crystal	symmetry	theory	result
FeMoV6	P4/mmm	r²SCAN	mass density 7.18 g cm⁻³
TiScFe2O6	R3	r²SCAN+U	mass density 4.66 g cm⁻³
Bi3Ge3O11	Pn-3	r²SCAN	mass density 8.89 g cm⁻³; ΔE vs. competing phases 56 meV per atom; cohesive energy 4.45 eV/atom; D(EF) 0.25 per eV per atom
Ti2YN3	I4/mmm	r²SCAN	mass density 5.561 g cm⁻³; average nearest-neighbor distance 2.085 angstrom; a-axis length 3.191 angstrom; c-axis lattice parameter 13.30 angstrom; mean Ti-site bond distance (CN = 6) 2.221 angstrom
CdAl2SiP4	Pc	r²SCAN	mass density 3.16 g cm⁻³; ΔE vs. competing phases 22 meV per atom; cohesive energy 3.80 eV/atom
ordered CdSe0.2S0.8	R3m	r²SCAN+rVV10	mass density 4.98 g cm⁻³; ΔE vs. competing phases 7 meV per atom; cohesive energy 2.93 eV/atom
BiY2C2	I4/mmm	r²SCAN	mass density 6.595 g cm⁻³; average nearest-neighbor distance 2.597 angstrom; a-axis length 3.637 angstrom; c-axis lattice parameter 15.64 angstrom; mean C-site bond distance (CN = 4) 2.368 angstrom
GeV3OS4	C2/m	r²SCAN+rVV10	mass density 4.28 g cm⁻³; ΔE vs. competing phases 80 meV per atom; cohesive energy 5.06 eV/atom